First-principles data

At the Stillinger-Weber (force field) level, ZnHgSeTe (space group R3m) shows a cell volume V (hexagonal axes) of 332.3 Å³ and a number of formula units Z of 3.

At the DFT (r2SCAN) level, CaAu6Zn6 (space group Immm) shows a volume of the unit cell (Z = 2) of 433.7 Å³.

According to DFT-LDA, ZrTiWC (space group P-6m2) has a volume of the conventional unit cell (8 atoms) of 114.1 Å³.

According to DFT (r2SCAN), MgTlP (space group P4/nmm) has a cell volume V (6 atoms) of 144.1 Å³ and a volume per atom of 24.01 Å³.

According to DFT (PBEsol), PbSnSSe (space group R3m) has a conventional cell volume (hexagonal axes, Z = 3) of 310.2 Å³ and a volume per atom of 25.85 Å³.

According to PBE+D3(BJ), HfZrSe2Te2 (space group Pm) has a volume of the unit cell of 158.9 Å³, a number of formula units Z of 1 and a volume per atom of 26.49 Å³.

At the DFT (r2SCAN) level, Na2AgSb (space group Cmcm) shows a unit-cell volume (Z = 4) of 419.9 Å³.

According to DFT (PBEsol), Sr2Ca3Ir2 (space group C2/m) has a cell volume V of 392.9 Å³ and a number of atoms in the cell of 14.